First-principles data

Compound; Symmetry; Method; Result
hexagonal MnAs; P63/mmc; DFT (LDA); "unit cell volume 55.64 Å³; number of atoms in the cell 4"
Ca5Au2O8; I4/mmm; DFT-PBEsol; "cell volume 387.1 Å³; number of formula units Z 2"
TaGe; P213; vdW-DF-cx; "unit cell volume 133.7 Å³; number of atoms in the cell 8"
Na3CdBiO; Cmcm; r²SCAN+rVV10; "cell volume V 520.6 Å³; number of atoms in the cell 24"
rhombohedral SnVTiS6; R3; BEEF-vdW; "volume of the conventional unit cell (hexagonal axes, Z = 3) 607.7 Å³; volume per atom 22.51 Å³"
monoclinic ThOBr2; P21/m; DFT-r2SCAN; "unit cell volume 219.9 Å³; number of atoms in the cell 8"
hexagonal AlNiY; P-62m; DFT-PBE; "unit cell volume 164.5 Å³; number of atoms in the cell 9; volume per atom 18.28 Å³"
tetragonal Au2Cu2RbK3Cl4Br8; P-4m2; DFT-r2SCAN; "unit cell volume 589.3 Å³; number of formula units Z 1; volume per atom 29.47 Å³"
cubic CdLu2Se4; Fd-3m; r²SCAN+rVV10; "unit cell volume 1520 Å³; number of formula units Z 8"
tetragonal NiCoCeAs2; P4/nmm; DFT-PBEsol; cell volume (10 atoms) 156.6 Å³
orthorhombic In7NP3As3; Imm2; GFN1-xTB (tight binding); "unit cell volume 711.8 Å³; number of atoms in the cell 28"
monoclinic Cm5O4(SeO3)2Br3; C2/m; DFT-r2SCAN; "conventional cell volume 720.8 Å³; number of atoms in the cell 40"
rhombohedral Ru4Ag3; R-3m; PET-MAD-S 1.6 (machine-learned potential); volume of the unit cell (hexagonal axes, Z = 3) 315.8 Å³
tetragonal TiZrCa2O6; P4mm; DFT-PBEsol; "cell volume 128.2 Å³; number of atoms in the cell 10; volume per atom 12.82 Å³"
tetragonal FeCuSr2O6; P4/mmm; DFT-r2SCAN; unit cell volume (10 atoms) 111.4 Å³
orthorhombic C4H10I3NOPb; P212121; r²SCAN+rVV10; "volume of the unit cell (80 atoms) 1160 Å³; volume per atom 14.50 Å³"